Computed values

According to r²SCAN+rVV10, C₆H₅Cu₂N₅ (P2₁/c) has a Bader partial charge averaged over Cu sites of 0.75 e, a Bader partial charge averaged over C sites of 0.68 e, a Bader partial charge averaged over N sites of -1.36 e and a Bader partial charge averaged over H sites of 0.25 e.
According to r2SCAN, Sc₆NbTe₂ (P-62m) has a Bader partial charge averaged over Sc sites of 1.20 e, a Bader partial charge averaged over Nb sites of -3.62 e and a Bader partial charge averaged over Te sites of -1.78 e.